Computed values

Crystal, Space group, Theory, Remark, Result
AgGaTe2, I-42d, B1WC, -, cell volume (16 atoms) 473.0 Å³
SrHgS2, R-3m, HSE06, -, cell volume (hexagonal axes) 410.8 Å³; number of atoms in the cell 12; volume per atom 34.23 Å³
cubic AgAu3Sn4Sb4, P-43m, PBEsol, -, cell volume (12 atoms) 305.4 Å³
orthorhombic GeO2, C2221, PET-OMat-S (machine-learned potential), -, cell volume (24 atoms) 406.6 Å³; volume per atom 16.94 Å³
monoclinic Li4H3O3Cl, P21/m, SevenNet-0 (machine-learned potential), -, cell volume (Z = 2) 250.2 Å³
orthorhombic LaRh, Cmcm, rVV10, -, cell volume 197.0 Å³; number of formula units Z 4; volume per atom 24.62 Å³
triclinic TaNb3P8, P1, GAM, doubtful: it relaxed to a cell whose proportions differ from the given one's by over 8%, cell volume 177.9 Å³; number of formula units Z 1
Li2SrCl4, I-42d, r²SCAN, -, cell volume (28 atoms) 651.8 Å³